Computed values

Te in R-3, no. 148, under 0.5 GPa pressure
functional: WC
lowest zone-center optical phonon frequency (negative if imaginary): 63.31 1/cm

3R-MoSe2 in R3m, no. 160, [11-20] axis strained uniaxially by -0.75%
functional: PET-OMAD-S+D3(BJ) (machine-learned potential)
lowest zone-center optical phonon frequency (negative if imaginary): 169.0 1/cm